DFT results

crystal & space group & system & theory & remark & result \\
\hline
trigonal PtLiRbCl$_6$ & No. 149 & - & r2SCAN+rVV10 & - & ⟨q$_{Bader}$⟩(Rb) 0.89 e; ⟨q$_{Bader}$⟩(Li) 0.91 e; ⟨q$_{Bader}$⟩(Pt) 1.10 e; ⟨q$_{Bader}$⟩(Cl) -0.48 e \\
monoclinic Rh$_6$TiZr$_5$ & No. 12 & - & r²SCAN & - & shortest Ti–Rh bond length 2.64 Å; shortest Zr–Rh bond length 2.68 Å \\
hexagonal VTa$_4$S$_8$ & No. 194 & - & r²SCAN & - & bulk modulus B 90 GPa \\
orthorhombic IrRu$_7$Si$_8$ & No. 69 & neutral Ir$_{Si}$ (next to 1 Ir, 7 Ru and 6 Si), 32-atom host supercell & r2SCAN+SOC & doubtful & mean density of states in a window of roughly ±0.4 eV centred on E$_F$ 0.390 states/eV per atom \\